Simulation summary

cubic YScRu₄ [F4̄3m, No. 216]
functional: r2SCAN
total spin moment per formula unit: 0.62 μB